{"compound": "Hg3Zn3Se4Te2", "space_group": "Cm", "method": "Stillinger-Weber (force field)", "unit cell volume [Å³]": 653.5, "number of formula units Z": 2}
{"compound": "Au2Ga2S3Se", "space_group": "P3m1", "method": "PBE+D3(BJ)", "volume of the unit cell [Å³]": 173.2, "number of atoms in the cell": 8, "volume per atom [Å³]": 21.65}
{"compound": "GeHfS", "space_group": "No. 129", "method": "r²SCAN", "volume of the conventional unit cell [Å³]": 104.2, "number of formula units Z": 2, "volume per atom [Å³]": 17.37}
{"compound": "Al5P3As2", "space_group": "C2", "method": "DFT-LDA", "unit cell volume [Å³]": 417.8, "number of formula units Z": 2}
{"compound": "Ba₂Bi₂Ca", "space_group": "No. 164", "method": "r²SCAN+rVV10", "cell volume V [Å³]": 212.5, "number of formula units Z": 1, "volume per atom [Å³]": 42.50}
{"compound": "Cu", "space_group": "Fm-3m", "method": "r²SCAN", "cell volume V [Å³]": 45.88, "number of atoms in the cell": 4, "volume per atom [Å³]": 11.47}
{"compound": "CMo₃Ta₃", "space_group": "No. 11", "method": "r²SCAN", "unit cell volume (70 atoms) [Å³]": 1068}
{"compound": "CaPb₃", "space_group": "No. 221", "method": "vdW-DF-cx", "volume of the unit cell (Z = 1) [Å³]": 117.9}
{"compound": "Ge₇Hf₁₀", "space_group": "No. 162", "method": "r²SCAN", "unit cell volume [Å³]": 317.7, "number of atoms in the cell": 17, "volume per atom [Å³]": 18.69}
{"compound": "Ga5AsSb4", "space_group": "Cm", "method": "DFT-LDA", "volume of the unit cell [Å³]": 532.3, "number of formula units Z": 2, "volume per atom [Å³]": 26.61}
{"compound": "As₂PSb₃Sc₆", "space_group": "No. 12", "method": "GGA-PBEsol", "volume of the conventional unit cell [Å³]": 520.2, "number of formula units Z": 2}
{"compound": "AuMoPt", "space_group": "No. 65", "method": "BEEF-vdW", "unit cell volume (Z = 4) [Å³]": 198.3}
{"compound": "Al₂B₃InN₆", "space_group": "No. 8", "method": "MACE-MPA-0 (machine-learned potential)", "unit-cell volume [Å³]": 213.8, "number of formula units Z": 2}
{"compound": "olivine-type calcium thiosilicate", "method": "r²SCAN", "volume of the conventional unit cell (28 atoms) [Å³]": 691.9, "volume per atom [Å³]": 24.71}
{"compound": "Hf₃In₂Zn₂Zr", "space_group": "No. 107", "method": "GGA-PBEsol", "volume of the conventional unit cell [Å³]": 306.2, "number of formula units Z": 2}
{"compound": "AlB₃Ga₂N₂Sb₄", "space_group": "No. 8", "method": "GGA-PBEsol", "unit-cell volume (24 atoms) [Å³]": 421.1, "volume per atom [Å³]": 17.55}